{"formula": "rhombohedral Ca1 Ga2 Sb2", "sg": "R-3m", "xc": "r2SCAN+rVV10", "interband absorption onset energy [eV]": 0.88, "fraction of incident sunlight absorbed by an opaque specimen [%]": 58, "daylight transmission at 10 nm thickness [%]": 25, "width of the hyperbolic frequency range [eV]": 0.00, "average interband dielectric loss factor ε″ over the 800–2500 nm band": 1.8}